Calculations on Fe₂PtNi₉ (Cmmm) with SevenNet-0 (machine-learned potential) yield a volume of the conventional unit cell (24 atoms) of 272.1 Å³.

Calculations on CsK₂RhO₂ (I4/mmm) with GGA-PBEsol yield a conventional cell volume of 276.1 Å³ and a number of atoms in the cell of 12.

With r²SCAN, we obtain for U2VS6 (P21/c) a unit-cell volume (18 atoms) of 368.5 Å³.

Calculations on MnH₄P₂O₆ (C2/c) with r2SCAN+U+rVV10 yield a volume of the conventional unit cell of 542.9 Å³, a number of atoms in the cell of 52 and a volume per atom of 10.44 Å³.

Calculations on P₃N₃Br₃F₃ (Cmc2₁) with r2SCAN+rVV10 yield a cell volume V (48 atoms) of 945.1 Å³.

Calculations on In₃AlGa₂As₃Sb₃ (P31m) with HSE yield a volume of the conventional unit cell (12 atoms) of 344.6 Å³.

With DFT-LDA, we obtain for ZnAsP (C2) a unit cell volume of 227.2 Å³ and a number of atoms in the cell of 12.

With SevenNet-l3i5 (machine-learned potential), we obtain for HfZr₂NbO₈ (P-4m2) a volume of the conventional unit cell of 138.5 Å³ and a number of formula units Z of 1.